Task: estimate the MACE-MPA-0 (machine-learned potential) result for Na4SiGeO6 (space group Cm).
Answer: incompressibility 58 GPa